Compound, Space group, Method, "Relative change in magnetic moment per unit volumetric strain, (dM/M)/(dV/V)", Modulus of hydrostatic compression [GPa]
MgMn2Pd5, I4/mmm, DFT-r2SCAN, 0.35, 139
Ti2Co3Zn2, R-3m, DFT-r2SCAN, 4.93, 125
ScNi5, F-43m, DFT-r2SCAN, 1.09, 174
Ba8ZnGe2, C2/m, DFT-r2SCAN, 0.57, 14.9
TiAuAl, P63/mmc, DFT-r2SCAN, 2.23, 134
EuAg4In8, I4/mmm, DFT-r2SCAN, 0.00, 59.8
D023 MnPd3, -, DFT-r2SCAN, 0.21, 162
Mn2IrGe, P4/mmm, DFT-r2SCAN, 0.66, 159